DFT results

Al2SSe2 (space group Cc) by PET-OMAD-S+D3(BJ) (machine-learned potential) => formation enthalpy -0.87 eV atom⁻¹